DFT results

compound & symmetry & method & result \\
\hline
CsBaTiF6 (cesium barium titanium fluoride) & Imma & r2SCAN+U & Cs 5p orbital occupancy per atom 6.0; VBM-referenced center of mass of the occupied Cs 5p partial DOS -8.26 eV; Ba 5p orbital occupancy per atom 5.9; VBM-referenced center of mass of the occupied Ba 5p partial DOS -12.33 eV; Ti 3d orbital occupancy per atom 2.0; VBM-referenced center of mass of the occupied Ti 3d partial DOS -3.52 eV \\
LiAc(SO4)2 & P-3m1 & r2SCAN & Ac 6d orbital occupancy per atom 1.0; VBM-referenced center of mass of the occupied Ac 6d partial DOS -3.85 eV; Ac 5f orbital occupancy per atom 0.4; VBM-referenced center of mass of the occupied Ac 5f partial DOS -3.20 eV; S 3p orbital occupancy per atom 1.2; VBM-referenced center of mass of the occupied S 3p partial DOS -6.22 eV \\
Ni2Se2BrCl & Pmm2 & r2SCAN+rVV10 & Ni 3d orbital occupancy per atom 8.6; EF-referenced center of mass of the occupied Ni 3d partial DOS -2.63 eV; Se 4p orbital occupancy per atom 4.3; EF-referenced center of mass of the occupied Se 4p partial DOS -3.83 eV; Br 4p orbital occupancy per atom 5.3; EF-referenced center of mass of the occupied Br 4p partial DOS -3.43 eV \\
CaPtZnGe2 & I-4m2 & r2SCAN & Pt 5d orbital occupancy per atom 9.2; EF-referenced center of mass of the occupied Pt 5d partial DOS -3.58 eV; Zn 3d orbital occupancy per atom 10; EF-referenced center of mass of the occupied Zn 3d partial DOS -7.73 eV; Ge 4s orbital occupancy per atom 1.5; EF-referenced center of mass of the occupied Ge 4s partial DOS -9.17 eV \\
LaNi3Ga2 & P6/mmm & r2SCAN & Ga 4s orbital occupancy per atom 1.2; EF-referenced center of mass of the occupied Ga 4s partial DOS -7.23 eV; Ga 4p orbital occupancy per atom 2.3; EF-referenced center of mass of the occupied Ga 4p partial DOS -3.48 eV \\
LaYRh4Sn2 & P-6m2 & r2SCAN & Rh 4d orbital occupancy per atom 8.5; EF-referenced center of mass of the occupied Rh 4d partial DOS -2.18 eV; Sn 5s orbital occupancy per atom 1.3; EF-referenced center of mass of the occupied Sn 5s partial DOS -8.13 eV; Sn 5p orbital occupancy per atom 2.6; EF-referenced center of mass of the occupied Sn 5p partial DOS -3.35 eV \\
Pd3Te (palladium telluride) & I-4 & r2SCAN & Pd 4d orbital occupancy per atom 9.3; EF-referenced center of mass of the occupied Pd 4d partial DOS -2.81 eV; Te 5s orbital occupancy per atom 1.7; EF-referenced center of mass of the occupied Te 5s partial DOS -12.95 eV; Te 5p orbital occupancy per atom 3.9; EF-referenced center of mass of the occupied Te 5p partial DOS -5.33 eV \\
Zr6Sn2P (zirconium tin phosphide) & P-62m & r2SCAN & Zr 4d orbital occupancy per atom 3.1; EF-referenced center of mass of the occupied Zr 4d partial DOS -1.74 eV; Sn 5s orbital occupancy per atom 1.3; EF-referenced center of mass of the occupied Sn 5s partial DOS -8.00 eV; Sn 5p orbital occupancy per atom 3.0; EF-referenced center of mass of the occupied Sn 5p partial DOS -2.68 eV \\
Pb2OBrF & Cmme & r2SCAN & Br 4p orbital occupancy per atom 5.5; VBM-referenced center of mass of the occupied Br 4p partial DOS -1.45 eV; F 2p orbital occupancy per atom 5.6; VBM-referenced center of mass of the occupied F 2p partial DOS -3.83 eV \\
La2YSi2 (lanthanum yttrium silicide) & P4/mbm & r2SCAN & Si 3p orbital occupancy per atom 3.0; EF-referenced center of mass of the occupied Si 3p partial DOS -2.12 eV \\
C12H12N4O8P2Zn2 & P2_1/c & r2SCAN+rVV10 & Zn 3d orbital occupancy per atom 9.9; VBM-referenced center of mass of the occupied Zn 3d partial DOS -4.16 eV; C 2p orbital occupancy per atom 2.8; VBM-referenced center of mass of the occupied C 2p partial DOS -4.85 eV; P 3p orbital occupancy per atom 1.1; VBM-referenced center of mass of the occupied P 3p partial DOS -5.29 eV \\
Cu5Sc5O13 (copper scandium oxide) & P1 & r2SCAN & Cu 3d orbital occupancy per atom 9.2; VBM-referenced center of mass of the occupied Cu 3d partial DOS -3.09 eV; Sc 3d orbital occupancy per atom 1.2; VBM-referenced center of mass of the occupied Sc 3d partial DOS -4.03 eV; O 2p orbital occupancy per atom 5.0; VBM-referenced center of mass of the occupied O 2p partial DOS -3.85 eV \\